beta-copper(II) orthovanadate | r²SCAN+U (remark: without scattering by spins) | lattice thermal conductivity along a at 300 K by the Boltzmann equation in r2SCAN+U 6.95 W/(m K) | lattice thermal conductivity along b at 300 K by the Boltzmann equation in r2SCAN+U 7.50 W/(m K) | lattice thermal conductivity along c at 300 K by the Boltzmann equation in r2SCAN+U 4.22 W/(m K) | lattice thermal conductivity in its best direction at 300 K by the Boltzmann equation in r2SCAN+U 7.50 W/(m K) | mean lattice thermal conductivity with one isotope of each element at 300 K by the Boltzmann equation in r2SCAN+U 5.79 W/(m K)